Computed values

| compound | method | unit-cell volume [Å³] | number of atoms in the cell | volume per atom [Å³] |
|---|---|---|---|---|
| red zinc diphosphide | PET-OMat-S (machine-learned potential) | 485.1 | 24 | 20.21 |